cubic Al (aluminum) (Ia3̄d, no. 230)
functional: PET-OMat-S (machine-learned potential)
unit cell volume: 379.6 Å³
number of atoms in the cell: 16

monoclinic Zn₂Hg₃STe₄ (Cm, no. 8)
functional: Stillinger-Weber (force field)
unit cell volume (20 atoms): 591.6 Å³

tetragonal B₂PN (I4̄2d, no. 122)
functional: DFT-LDA
unit cell volume: 133.5 Å³
number of atoms in the cell: 16

orthorhombic CsK₃Sc₄Te₈ (Imm2, no. 44)
functional: DFT (PBEsol)
unit cell volume: 1032 Å³
number of formula units Z: 2

hexagonal Zr₃Ir₂RhAl₃ (P6̄2m, no. 189)
functional: MACE-MPA-0 (machine-learned potential)
unit cell volume (9 atoms): 156.5 Å³
volume per atom: 17.39 Å³

hexagonal GdZn₅ (P6/mmm, no. 191)
functional: SevenNet-l3i5 (machine-learned potential)
unit cell volume (6 atoms): 104.8 Å³

Cd5Hg3S7Te (Cm)
functional: PET-OMat-S (machine-learned potential)
unit cell volume: 883.9 Å³
number of atoms in the cell: 32

In3PTe2Se (Pmn21)
functional: r²SCAN+rVV10
unit cell volume (14 atoms): 437.2 Å³

orthorhombic Sn₂GeTe₃ (Immm, no. 71)
functional: r²SCAN+rVV10
unit cell volume (12 atoms): 358.7 Å³

simple cubic bismuth
functional: PET-OMAD-S (machine-learned potential)
unit cell volume (1 atom): 33.34 Å³

cubic Li₃Au (Fm3̄m, no. 225)
functional: DFT (PBE)
unit cell volume: 252.2 Å³
number of atoms in the cell: 16

Pb2MgGeS4 (Pmm2)
functional: rSCAN
unit cell volume: 181.8 Å³
number of atoms in the cell: 8

monoclinic MoCrAl₃Si (P2/c, no. 13)
functional: r2SCAN meta-GGA
unit cell volume: 173.3 Å³
number of formula units Z: 2
volume per atom: 14.44 Å³

Rb3Na2I5 (Immm)
functional: r2SCAN meta-GGA
unit cell volume: 836.5 Å³
number of atoms in the cell: 20
volume per atom: 41.83 Å³

orthorhombic Sr₂Y₄Au₄ZnAgIn₆ (Imm2, no. 44)
functional: HSE06 hybrid DFT
unit cell volume (Z = 2): 858.7 Å³

tetragonal ordered Si₀.₅Ge₀.₅O₂ (I4̄, no. 82)
functional: r2SCAN meta-GGA
unit cell volume: 184.0 Å³
number of atoms in the cell: 12
volume per atom: 15.33 Å³